We ran DFT (r2SCAN) on Ca2Ni4ZnGa3 [P-4m2] and found that its E_above_hull is 62 meV atom⁻¹, its E_coh is 3.67 eV/atom, its electronic density of states at the Fermi level N(EF) is 0.51 per eV per atom, its γ_bare is 12.0 mJ/(mol K²) and its mass per unit volume is 5.99 g/cm^3.

When La3Cu2Al3 [Cmcm] is calculated with DFT (r2SCAN), the E_above_hull is 41 meV atom⁻¹, the E_coh is 4.16 eV/atom, the electronic density of states at the Fermi level N(EF) is 0.61 per eV per atom, the γ_bare is 11.44 mJ/(mol K²) and the mass per unit volume is 5.63 g/cm^3.

When La2Au3Ga2 [Cmcm] is calculated with DFT (r2SCAN), the E_above_hull is 59 meV atom⁻¹, the E_coh is 4.19 eV/atom, the electronic density of states at the Fermi level N(EF) is 0.59 per eV per atom, the γ_bare is 9.73 mJ/(mol K²), the mass per unit volume is 10.52 g/cm^3 and the formation energy with SOC is -0.817 eV/atom.

We ran DFT (r2SCAN) on Mg4Pd15Bi [P4/mmm] and found that its E_above_hull is 10 meV atom⁻¹, its E_coh is 3.95 eV/atom, its electronic density of states at the Fermi level N(EF) is 0.77 per eV per atom, its γ_bare is 36.2 mJ/(mol K²), its mass per unit volume is 10.13 g/cm^3 and its formation energy with SOC is -0.409 eV/atom.

We ran DFT (r2SCAN) on Sc2HfGe2 [P4/mbm] and found that its E_above_hull is 96 meV atom⁻¹, its E_coh is 5.21 eV/atom, its electronic density of states at the Fermi level N(EF) is 0.84 per eV per atom, its γ_bare is 9.85 mJ/(mol K²), its mass per unit volume is 6.98 g/cm^3 and its formation energy with SOC is -0.773 eV/atom.

We ran r2SCAN+rVV10 on Fr3Cu2Cl6 [I4/mmm] and found that its E_above_hull is 36 meV atom⁻¹, its electronic density of states at the Fermi level N(EF) is 0.13 per eV per atom, its γ_bare is 3.3 mJ/(mol K²), its mass per unit volume is 5.04 g/cm^3 and its formation energy with SOC is -1.576 eV/atom.

We ran DFT (r2SCAN) on MgRuB [Fddd] and found that its E_above_hull is 23 meV atom⁻¹, its E_coh is 5.01 eV/atom, its electronic density of states at the Fermi level N(EF) is 0.22 per eV per atom, its γ_bare is 1.59 mJ/(mol K²) and its mass per unit volume is 5.78 g/cm^3.

When ZrTaRh2 [Amm2] is calculated with DFT (r2SCAN), the E_above_hull is 61 meV atom⁻¹, the E_coh is 6.78 eV/atom, the electronic density of states at the Fermi level N(EF) is 0.70 per eV per atom, the γ_bare is 6.64 mJ/(mol K²), the mass per unit volume is 11.66 g/cm^3 and the formation energy with SOC is -0.654 eV/atom.

We ran DFT (r2SCAN) on Zr10Ge7 [P-31m] and found that its E_above_hull is 19 meV atom⁻¹, its E_coh is 5.83 eV/atom, its electronic density of states at the Fermi level N(EF) is 0.46 per eV per atom, its γ_bare is 18.4 mJ/(mol K²) and its mass per unit volume is 7.09 g/cm^3.

When Ba3Zn2Ga4 [P-6m2] is calculated with DFT (r2SCAN), the E_above_hull is 23 meV atom⁻¹, the E_coh is 2.71 eV/atom, the electronic density of states at the Fermi level N(EF) is 0.45 per eV per atom, the γ_bare is 9.45 mJ/(mol K²) and the mass per unit volume is 5.28 g/cm^3.

When Y3GeTe2 [C2/c] is calculated with r2SCAN+rVV10, the E_above_hull is 15 meV atom⁻¹, the E_coh is 5.20 eV/atom, the electronic density of states at the Fermi level N(EF) is 0.31 per eV per atom, the γ_bare is 4.38 mJ/(mol K²), the mass per unit volume is 5.91 g/cm^3 and the formation energy with SOC is -1.506 eV/atom.

When LaPd3Bi3 [P6_3/m] is calculated with r2SCAN+rVV10, the E_above_hull is 82 meV atom⁻¹, the E_coh is 4.16 eV/atom, the electronic density of states at the Fermi level N(EF) is 0.64 per eV per atom, the γ_bare is 10.57 mJ/(mol K²), the mass per unit volume is 10.58 g/cm^3 and the formation energy with SOC is -0.529 eV/atom.

We ran DFT (r2SCAN) on Hf4Co2In4Sn [P2/m] and found that its E_above_hull is 15 meV atom⁻¹, its E_coh is 4.68 eV/atom, its electronic density of states at the Fermi level N(EF) is 0.37 per eV per atom, its γ_bare is 9.7 mJ/(mol K²), its mass per unit volume is 10.71 g/cm^3 and its formation energy with SOC is -0.338 eV/atom.

We ran DFT (r2SCAN) on NdCoSi [P4/nmm] and found that its E_above_hull is 0.0 meV atom⁻¹, its electronic density of states at the Fermi level N(EF) is 0.32 per eV per atom, its γ_bare is 2.28 mJ/(mol K²), its mass per unit volume is 6.72 g/cm^3 and its total magnetic moment without the 4f contribution is 0.00 μB per formula unit.

We ran DFT (r2SCAN) on Sc3Co2Ru [P4/mmm] and found that its E_above_hull is 9 meV atom⁻¹, its E_coh is 5.03 eV/atom, its electronic density of states at the Fermi level N(EF) is 0.42 per eV per atom, its γ_bare is 5.94 mJ/(mol K²) and its mass per unit volume is 6.20 g/cm^3.

When Hf6Ni16Si7 [Fm-3m] is calculated with DFT (r2SCAN), the E_above_hull is 0.0 meV atom⁻¹, the E_coh is 5.80 eV/atom, the electronic density of states at the Fermi level N(EF) is 0.50 per eV per atom, the γ_bare is 33.9 mJ/(mol K²), the mass per unit volume is 10.1 g/cm^3 and the formation energy with SOC is -0.795 eV/atom.

We ran DFT (r2SCAN) on Ba2InGa3Ge4 [P-4m2] and found that its E_above_hull is 89 meV atom⁻¹, its E_coh is 3.44 eV/atom, its electronic density of states at the Fermi level N(EF) is 0.33 per eV per atom, its γ_bare is 7.7 mJ/(mol K²) and its mass per unit volume is 6.14 g/cm^3.

When Hf2AuAl2 [C2/m] is calculated with DFT (r2SCAN), the E_above_hull is 53 meV atom⁻¹, the E_coh is 5.18 eV/atom, the electronic density of states at the Fermi level N(EF) is 0.36 per eV per atom, the γ_bare is 4.20 mJ/(mol K²), the mass per unit volume is 10.86 g/cm^3 and the formation energy with SOC is -0.537 eV/atom.

When YbRuB4 [Pbam] is calculated with DFT (r2SCAN), the E_above_hull is 0.0 meV atom⁻¹, the E_coh is 6.13 eV/atom, the electronic density of states at the Fermi level N(EF) is 0.48 per eV per atom, the γ_bare is 6.78 mJ/(mol K²), the mass per unit volume is 8.88 g/cm^3 and the formation energy with SOC is -0.637 eV/atom.

We ran DFT (r2SCAN) on CaPt4Al6 [P-6m2] and found that its E_above_hull is 28 meV atom⁻¹, its E_coh is 5.25 eV/atom, its electronic density of states at the Fermi level N(EF) is 0.41 per eV per atom, its γ_bare is 10.7 mJ/(mol K²), its mass per unit volume is 8.87 g/cm^3 and its formation energy with SOC is -1.019 eV/atom.

We ran DFT (r2SCAN) on YAu2Ge [Cmcm] and found that its E_above_hull is 31 meV atom⁻¹, its E_coh is 4.41 eV/atom, its electronic density of states at the Fermi level N(EF) is 0.38 per eV per atom, its γ_bare is 3.56 mJ/(mol K²), its mass per unit volume is 11.62 g/cm^3 and its formation energy with SOC is -0.713 eV/atom.

We ran DFT (r2SCAN) on Fr3Au4 [Cmcm] and found that its E_above_hull is 11 meV atom⁻¹, its electronic density of states at the Fermi level N(EF) is 0.20 per eV per atom, its γ_bare is 3.22 mJ/(mol K²), its mass per unit volume is 9.82 g/cm^3 and its formation energy with SOC is -0.277 eV/atom.

When ZrNb5Ru6 [P2/m] is calculated with DFT (r2SCAN), the E_above_hull is 47 meV atom⁻¹, the E_coh is 6.63 eV/atom, the electronic density of states at the Fermi level N(EF) is 0.58 per eV per atom, the γ_bare is 16.4 mJ/(mol K²) and the mass per unit volume is 10.04 g/cm^3.

When CaZrB4 [P6/mmm] is calculated with DFT (r2SCAN), the E_above_hull is 83 meV atom⁻¹, the E_coh is 6.07 eV/atom, the electronic density of states at the Fermi level N(EF) is 0.28 per eV per atom, the γ_bare is 3.90 mJ/(mol K²) and the mass per unit volume is 4.31 g/cm^3.

When BaLa5In6 [P2/m] is calculated with DFT (r2SCAN), the E_above_hull is 44 meV atom⁻¹, the E_coh is 3.61 eV/atom, the electronic density of states at the Fermi level N(EF) is 0.70 per eV per atom, the γ_bare is 19.8 mJ/(mol K²) and the mass per unit volume is 6.63 g/cm^3.

We ran DFT (r2SCAN) on MnPdZn2 [Fm-3m] and found that its E_above_hull is 5 meV atom⁻¹, its E_coh is 2.92 eV/atom, its electronic density of states at the Fermi level N(EF) is 0.32 per eV per atom, its γ_bare is 2.96 mJ/(mol K²) and its mass per unit volume is 8.65 g/cm^3.

We ran DFT (r2SCAN) on Pd12Pt3Cu [P4/mmm] and found that its E_above_hull is 15 meV atom⁻¹, its E_coh is 4.41 eV/atom, its electronic density of states at the Fermi level N(EF) is 1.29 per eV per atom, its γ_bare is 48.8 mJ/(mol K²), its mass per unit volume is 13.49 g/cm^3 and its formation energy with SOC is -0.031 eV/atom.

We ran DFT (r2SCAN) on NiSnSe4 [Imma] and found that its E_above_hull is 77 meV atom⁻¹, its E_coh is 3.30 eV/atom, its electronic density of states at the Fermi level N(EF) is 0.20 per eV per atom, its γ_bare is 2.82 mJ/(mol K²), its mass per unit volume is 5.69 g/cm^3 and its formation energy with SOC is -0.298 eV/atom.

When YScZn4 [F-43m] is calculated with DFT (r2SCAN), the E_above_hull is 62 meV atom⁻¹, the E_coh is 2.72 eV/atom, the electronic density of states at the Fermi level N(EF) is 0.64 per eV per atom, the γ_bare is 9.00 mJ/(mol K²) and the mass per unit volume is 6.19 g/cm^3.

When Ti2Pd5Pt [Pbam] is calculated with DFT (r2SCAN), the E_above_hull is 11 meV atom⁻¹, the E_coh is 5.15 eV/atom, the electronic density of states at the Fermi level N(EF) is 0.29 per eV per atom, the γ_bare is 5.36 mJ/(mol K²), the mass per unit volume is 11.54 g/cm^3 and the formation energy with SOC is -0.702 eV/atom.

We ran DFT (r2SCAN) on Au2TiAl [Fm-3m] and found that its E_above_hull is 38 meV atom⁻¹, its E_coh is 4.24 eV/atom, its electronic density of states at the Fermi level N(EF) is 0.45 per eV per atom, its γ_bare is 4.24 mJ/(mol K²), its mass per unit volume is 11.81 g/cm^3 and its formation energy with SOC is -0.493 eV/atom.

When CoRh5Al4 [P4/mmm] is calculated with DFT (r2SCAN), the E_above_hull is 17 meV atom⁻¹, the E_coh is 5.55 eV/atom, the electronic density of states at the Fermi level N(EF) is 0.37 per eV per atom, the γ_bare is 8.8 mJ/(mol K²) and the mass per unit volume is 8.61 g/cm^3.